DFT results

r2SCAN+rVV10 predicts that C24H16Cu4N30 (space group P-1) has a dE_g/dP of 107 meV/GPa, a calculated ∂E_g/∂(ln V) of -1.25 eV, a relative change in magnetic moment per unit volumetric strain, (dM/M)/(dV/V) of 0.05 and an inverse volume compressibility of 11.7 GPa.

r2SCAN+rVV10 with HSE06 band edges gives an arsenic vacancy in ScAsS3 (space group Pnma) (under the most favorable growth conditions for the defect) a defect formation energy of the +1 charge state for E_F at the valence band edge of 0.38 eV, a defect formation energy of the -1 charge state for E_F at the valence band edge of 2.15 eV and a defect formation energy of the -3 charge state for E_F at the valence band edge of 4.79 eV.

MS-B86bl gives Rh2B3 (space group P63/mmc) a V/N of 10 Å^3/atom.

rVV10 gives graphite (carbon) (space group P63/mmc) a R at 589 nm of 27.70 %, an index of refraction at 589 nm of 2.543, an extinction coefficient k at 589 nm of 1.231, an index of refraction at 193 nm of 0.949 and an extinction coefficient k at 193 nm of 0.393. When it is measured, the refractive index is 2.52 (graphite, at 550 nm, ellipsometry).